Computed values

CSiZr₂ in Pmn2₁, orthorhombic
functional: DFT-PBEsol
unit cell volume (Z = 2): 120.1 Å³

VRh2Al4 in I4/mmm
functional: DFT (r2SCAN)
unit cell volume: 196.4 Å³
number of atoms in the cell: 14
volume per atom: 14.03 Å³

Ir₂Nd₂O₇ in R-3, rhombohedral
functional: DFT (r2SCAN)
unit cell volume (hexagonal axes, Z = 18): 2455 Å³

Si6C4SnGe in Cm
functional: PET-MAD-S 1.6 (machine-learned potential)
unit cell volume: 354.7 Å³
number of atoms in the cell: 24

HLiPd in P4/mmm, tetragonal
functional: DFT (r2SCAN)
unit cell volume: 30.27 Å³
number of formula units Z: 1

CsHf₃N₅Sc in P2/m, monoclinic
functional: r²SCAN+rVV10
unit cell volume (20 atoms): 271.4 Å³
volume per atom: 13.57 Å³

Mg₂Rh in I4/mmm, tetragonal
functional: DFT (r2SCAN)
unit cell volume (6 atoms): 101.3 Å³

GeO₄Ti in Cmmm, orthorhombic
functional: PET-OMat-S+D3(BJ) (machine-learned potential)
unit cell volume (Z = 2): 120.9 Å³

CdPdPt2O6 in Cmmm
functional: DFT (r2SCAN)
unit cell volume: 233.6 Å³
number of atoms in the cell: 20
volume per atom: 11.68 Å³

Ge2SiO6 in C2
functional: r²SCAN+rVV10
unit cell volume: 231.5 Å³
number of formula units Z: 2
volume per atom: 12.86 Å³

Bi₄O₄Se₃ in Amm2, orthorhombic
functional: DFT (r2SCAN)
unit cell volume: 436.5 Å³
number of atoms in the cell: 22
volume per atom: 19.84 Å³

rhombohedral KNbO₃ in R3m, rhombohedral
functional: hybrid DFT (HSE06)
unit cell volume (hexagonal axes): 194.4 Å³
number of formula units Z: 3

HfTiO4 in P2/c
functional: DFT (r2SCAN)
unit cell volume: 152.4 Å³
number of atoms in the cell: 12

BiIn in I4/m, tetragonal
functional: DFT-PBEsol
unit cell volume: 471.0 Å³
number of atoms in the cell: 16
volume per atom: 29.44 Å³

Au₂SbTl in P4/mmm, tetragonal
functional: SevenNet-l3i5 (machine-learned potential)
unit cell volume: 101.1 Å³
number of formula units Z: 1
volume per atom: 25.28 Å³

Ga₄S₂SeTe in P3m1, trigonal
functional: PET-OMat-S+D3(BJ) (machine-learned potential)
unit cell volume: 192.9 Å³
number of atoms in the cell: 8

Au₄BaMg₂ in I4/mmm, tetragonal
functional: DFT (r2SCAN)
unit cell volume: 302.7 Å³
number of formula units Z: 2
volume per atom: 21.62 Å³

SrLi6Zn4 in P-6m2
functional: DFT (r2SCAN)
unit cell volume: 213.6 Å³
number of atoms in the cell: 11

HgSSeZn in R3m, rhombohedral
functional: DFT-PBEsol
unit cell volume (hexagonal axes): 286.3 Å³
number of formula units Z: 3
volume per atom: 23.86 Å³

GaTeY in P-3m1, trigonal
functional: DFT (r2SCAN)
unit cell volume (Z = 2): 177.4 Å³

Fe4CoMn4 in I4/mmm
functional: SevenNet-l3i5 (machine-learned potential)
unit cell volume (Z = 2): 196.6 Å³
volume per atom: 10.92 Å³

Ba₂CoKN in P4/mmm, tetragonal
functional: DFT (r2SCAN)
unit cell volume: 133.0 Å³
number of formula units Z: 1
volume per atom: 26.61 Å³

AlIn₃N₂P₂ in Cm, monoclinic
functional: DFT-PBEsol
unit cell volume: 299.6 Å³
number of formula units Z: 2

BaO₁₂Sr₃Zr₄ in P-42m, tetragonal
functional: DFT-PBEsol
unit cell volume: 279.3 Å³
number of formula units Z: 1